Formula & Space group & Theory & Largest eigenvalue of κ$_{lat}$ (r2SCAN, phonon BTE, T = 600 K) [W/m·K] \\
\hline
La2 O4 Sr1 & Fd-3m, no. 227 & DFT (r2SCAN) & 3.86 \\